Calculated properties

At the DFT (r2SCAN) level, a largely disordered CdPt gate electrode on HfSiO4, with 7 O/nm² at the interface (remark: a learned potential made the glass) shows a work function of the separated electrode of 4.567 eV.